DFT results

When ZnBe3O4 in I-42m, #121 is calculated with the RPA on the bulk modulus (on r2SCAN's orbitals), the RPA bulk modulus is 197 GPa.
We ran the RPA on the bulk modulus (on r2SCAN's orbitals) on BeSiN2 in Pmc21, #26 and found that its RPA bulk modulus is 241 GPa.